* orthorhombic tridymite (silica) (C222_1, #20): MACE-MPA-0 (machine-learned potential) volume of the unit cell 379.3 Å³, number of atoms in the cell 24
* RbPt2Se3 (R-3m): r2SCAN+rVV10 volume of the unit cell (hexagonal axes, 36 atoms) 944.3 Å³